Crystal; Symmetry; Method; Share of the lattice thermal conductivity that is tunnelling between modes at 300 K by the Boltzmann equation in r2SCAN+U [%]; Ratio of the best direction's lattice thermal conductivity to the worst's at 300 K by the Boltzmann equation in r2SCAN+U; Lattice thermal conductivity in its worst direction at 300 K by the Boltzmann equation in r2SCAN+U [W/(m K)]; Mean width of the phonons, as a share of their frequency, at 300 K by the Boltzmann equation in r2SCAN+U [%]; Mean lattice thermal conductivity in r2SCAN+U at 300 K [W/(m K)]
ilmenite-type VCuO3; R-3, #148; Boltzmann equation in r2SCAN+U; 15.24; 1.90; 2.20; 4.68; 3.50